DFT results

- Ba-Rh-Cu compound BaRh2Cu (space group R-3m, rhombohedral): DFT-r2SCAN energy above the hull (EAH) 13 meV per atom, atomization energy per atom 4.34 eV per atom, density of states at the Fermi level 0.90 per eV per atom, unenhanced Sommerfeld coefficient γ 8.52 mJ/(mol K²), ρ_calc 7.44 g cm⁻³
- Ca-Pd-Al compound Ca16PdAl12 (space group Cm, monoclinic): DFT-r2SCAN energy above the hull (EAH) 103 meV per atom, atomization energy per atom 2.99 eV per atom, density of states at the Fermi level 0.42 per eV per atom, unenhanced Sommerfeld coefficient γ 28.4 mJ/(mol K²), ρ_calc 2.26 g cm⁻³